First-principles data

Crystal & Symmetry & Functional & E_hull [meV atom⁻¹] & Cohesive energy [eV atom⁻¹] & Fermi-level density of states [per eV per atom] & Sommerfeld parameter γ from the bare DOS at E_F [mJ/(mol K²)] & ρ [g/cc] \\
\hline
orthorhombic Ti3AlC & Cmcm, orthorhombic & r²SCAN & 0.0 & 5.71 & 0.66 & 7.75 & 4.22 \\